Computed values

When CuAg7 [R-3m] is calculated with DFT-r2SCAN, the ωp is 8.84 eV, the √⟨v_F²⟩ is 13.8 ×10⁵ m/s, the product of electrical resistivity ρ and carrier mean free path λ is 8.87 ×10⁻¹⁶ Ω m², the minimum plasma energy ħω_p is 8.26 eV, the highest plasma frequency ωp in any direction is 9.11 eV and the resistivity–mean free path product along the best axis is 8.16 ×10⁻¹⁶ Ω m². We ran DFT-r2SCAN on Ti2Ga3 [Fdd2] and found that its ωp is 3.18 eV, its √⟨v_F²⟩ is 3.50 ×10⁵ m/s, its product of electrical resistivity ρ and carrier mean free path λ is 18.1 ×10⁻¹⁶ Ω m², its minimum plasma energy ħω_p is 2.59 eV, its highest plasma frequency ωp in any direction is 3.82 eV and its resistivity–mean free path product along the best axis is 13.1 ×10⁻¹⁶ Ω m². When Co2Mn3Cr3O16 [Cm] is calculated with r2SCAN+U, the ωp is 0.72 eV, the √⟨v_F²⟩ is 0.81 ×10⁵ m/s, the product of electrical resistivity ρ and carrier mean free path λ is 86.3 ×10⁻¹⁶ Ω m², the minimum plasma energy ħω_p is 0.28 eV, the highest plasma frequency ωp in any direction is 0.97 eV and the resistivity–mean free path product along the best axis is 52.5 ×10⁻¹⁶ Ω m². When Y6PtTe3Se2 [C2/m] is calculated with r2SCAN+rVV10, the ωp is 2.26 eV, the √⟨v_F²⟩ is 3.44 ×10⁵ m/s, the product of electrical resistivity ρ and carrier mean free path λ is 35.9 ×10⁻¹⁶ Ω m², the minimum plasma energy ħω_p is 1.89 eV, the highest plasma frequency ωp in any direction is 2.63 eV and the resistivity–mean free path product along the best axis is 28.2 ×10⁻¹⁶ Ω m². When Sc4Rh3Al16 [P4/mmm] is calculated with DFT-r2SCAN, the ωp is 2.85 eV, the √⟨v_F²⟩ is 4.58 ×10⁵ m/s, the product of electrical resistivity ρ and carrier mean free path λ is 29.8 ×10⁻¹⁶ Ω m², the minimum plasma energy ħω_p is 2.26 eV, the highest plasma frequency ωp in any direction is 3.11 eV and the resistivity–mean free path product along the best axis is 26.7 ×10⁻¹⁶ Ω m². We ran r2SCAN+rVV10 on Ba2CuP2 [C2/m] and found that its ωp is 0.34 eV, its √⟨v_F²⟩ is 2.26 ×10⁵ m/s, its minimum plasma energy ħω_p is 0.21 eV, its highest plasma frequency ωp in any direction is 0.48 eV and its resistivity–mean free path product along the best axis is 589 ×10⁻¹⁶ Ω m². When U2Ni2In [P4/mbm] is calculated with DFT-r2SCAN, the ωp is 1.70 eV, the √⟨v_F²⟩ is 1.67 ×10⁵ m/s, the product of electrical resistivity ρ and carrier mean free path λ is 31.8 ×10⁻¹⁶ Ω m², the minimum plasma energy ħω_p is 1.52 eV, the highest plasma frequency ωp in any direction is 2.01 eV and the resistivity–mean free path product along the best axis is 23.8 ×10⁻¹⁶ Ω m². We ran r2SCAN+U+rVV10 on CsV2Br8 [P-1] and found that its ωp is 0.40 eV, its √⟨v_F²⟩ is 0.78 ×10⁵ m/s, its product of electrical resistivity ρ and carrier mean free path λ is 256 ×10⁻¹⁶ Ω m², its minimum plasma energy ħω_p is 0.27 eV, its highest plasma frequency ωp in any direction is 0.53 eV and its resistivity–mean free path product along the best axis is 154 ×10⁻¹⁶ Ω m². When CaAu2Ga2 [I4/mmm] is calculated with DFT-r2SCAN, the ωp is 6.37 eV, the √⟨v_F²⟩ is 8.35 ×10⁵ m/s, the product of electrical resistivity ρ and carrier mean free path λ is 10.7 ×10⁻¹⁶ Ω m², the minimum plasma energy ħω_p is 5.43 eV, the highest plasma frequency ωp in any direction is 6.79 eV and the resistivity–mean free path product along the best axis is 9.43 ×10⁻¹⁶ Ω m². When Ti3TaIn2 [P-3m1] is calculated with DFT-r2SCAN, the ωp is 2.24 eV, the √⟨v_F²⟩ is 2.20 ×10⁵ m/s, the product of electrical resistivity ρ and carrier mean free path λ is 22.5 ×10⁻¹⁶ Ω m², the minimum plasma energy ħω_p is 1.95 eV, the highest plasma frequency ωp in any direction is 2.37 eV and the resistivity–mean free path product along the best axis is 20.3 ×10⁻¹⁶ Ω m². When TaGe2 [I4/mmm] is calculated with DFT-r2SCAN, the ωp is 5.87 eV, the √⟨v_F²⟩ is 9.25 ×10⁵ m/s, the product of electrical resistivity ρ and carrier mean free path λ is 13.7 ×10⁻¹⁶ Ω m², the minimum plasma energy ħω_p is 4.89 eV, the highest plasma frequency ωp in any direction is 6.30 eV and the resistivity–mean free path product along the best axis is 12.3 ×10⁻¹⁶ Ω m². We ran DFT-r2SCAN on La3Ni2Al2 [Pbcm] and found that its ωp is 1.80 eV, its √⟨v_F²⟩ is 1.92 ×10⁵ m/s, its product of electrical resistivity ρ and carrier mean free path λ is 31.2 ×10⁻¹⁶ Ω m², its minimum plasma energy ħω_p is 1.63 eV, its highest plasma frequency ωp in any direction is 1.93 eV and its resistivity–mean free path product along the best axis is 27.5 ×10⁻¹⁶ Ω m². When AgMnIrO6 [P-31c] is calculated with DFT-r2SCAN, the ωp is 1.63 eV, the √⟨v_F²⟩ is 2.16 ×10⁵ m/s, the product of electrical resistivity ρ and carrier mean free path λ is 43.2 ×10⁻¹⁶ Ω m², the minimum plasma energy ħω_p is 1.56 eV, the highest plasma frequency ωp in any direction is 1.76 eV and the resistivity–mean free path product along the best axis is 37.8 ×10⁻¹⁶ Ω m². When Ca5AuPb4 [P4/mmm] is calculated with DFT-r2SCAN, the ωp is 5.78 eV, the √⟨v_F²⟩ is 9.85 ×10⁵ m/s, the product of electrical resistivity ρ and carrier mean free path λ is 16.0 ×10⁻¹⁶ Ω m², the minimum plasma energy ħω_p is 2.20 eV, the highest plasma frequency ωp in any direction is 6.90 eV and the resistivity–mean free path product along the best axis is 11.8 ×10⁻¹⁶ Ω m². When ScZrSi2 [Amm2] is calculated with DFT-r2SCAN, the ωp is 3.34 eV, the √⟨v_F²⟩ is 4.52 ×10⁵ m/s, the product of electrical resistivity ρ and carrier mean free path λ is 20.3 ×10⁻¹⁶ Ω m², the minimum plasma energy ħω_p is 2.47 eV, the highest plasma frequency ωp in any direction is 4.40 eV and the resistivity–mean free path product along the best axis is 11.6 ×10⁻¹⁶ Ω m². When U2Pt2In [P4/mbm] is calculated with DFT-r2SCAN, the ωp is 2.03 eV, the √⟨v_F²⟩ is 1.88 ×10⁵ m/s, the product of electrical resistivity ρ and carrier mean free path λ is 25.4 ×10⁻¹⁶ Ω m², the minimum plasma energy ħω_p is 1.97 eV, the highest plasma frequency ωp in any direction is 2.15 eV and the resistivity–mean free path product along the best axis is 21.7 ×10⁻¹⁶ Ω m².